Calculated properties

When HfTaW2O8 (space group C2/m) is calculated with GGA-PBEsol, the cell volume (24 atoms) is 278.2 Å³.
We ran revTPSS on Mg2CdZnS2O2 (space group Pm) and found that its cell volume (8 atoms) is 137.4 Å³.
We ran rSCAN on GeSSe (space group I212121) and found that its cell volume (12 atoms) is 314.6 Å³.
When MgSn2ZnO4 (space group Imm2) is calculated with SevenNet-l3i5+D3(BJ) (machine-learned potential), the cell volume is 268.3 Å³ and the number of formula units Z is 2.
We ran r²SCAN on AuSn2 (space group C2/c) and found that its cell volume (12 atoms) is 286.1 Å³.
When HgBiP (space group R3m) is calculated with OFR2, the cell volume (hexagonal axes) is 250.1 Å³ and the number of atoms in the cell is 9.
We ran AM05 on sphene (calcium titanium silicate) (space group C2/c) and found that its cell volume is 369.3 Å³ and its number of formula units Z is 4.
When AgCrF7 (space group P21/m) is calculated with r2SCAN+U+rVV10, the cell volume is 250.9 Å³ and the number of atoms in the cell is 18.
When Zn2TeSe (space group Cm) is calculated with HSE12, the cell volume is 492.0 Å³, the number of formula units Z is 4 and the volume per atom is 30.75 Å³.
When CaCrSi2O6 (space group C2/c) is calculated with r2SCAN+U, the cell volume is 461.6 Å³ and the number of formula units Z is 4.
We ran r²SCAN on NaMg2Ta3O10 (space group P4/mmm) and found that its cell volume (Z = 1) is 221.6 Å³.
We ran r2SCAN+rVV10 on rhodium ditelluride (space group Pa-3) and found that its cell volume is 270.8 Å³, its number of atoms in the cell is 12 and its volume per atom is 22.57 Å³.
When ilmenite-type sodium manganese trichloride is calculated with r2SCAN+U, the cell volume (hexagonal axes) is 702.0 Å³ and the number of atoms in the cell is 30.
When HfTi2Ga (space group Pmmm) is calculated with r²SCAN, the cell volume is 70.14 Å³ and the number of formula units Z is 1.
We ran GGA-PBEsol on Ac3Pt (space group P-3m1) and found that its cell volume (4 atoms) is 155.0 Å³.
When bcc tungsten is calculated with LDA, the cell volume is 30.70 Å³ and the number of atoms in the cell is 2.